Computed values

the learned potential PET-MAD gives CaLa2S3F2 (space group P4/nmm) a relative energy ΔE of the lowest-energy competitor found (crystal = 0, energies and relaxed geometries from the same ML force field) of 10 meV atom⁻¹.

the learned potential PET-MAD predicts that TaXeF₇ (space group P1, #1) has a relative energy ΔE of the lowest-energy competitor found (crystal = 0, energies and relaxed geometries from the same ML force field) of -1 meV atom⁻¹.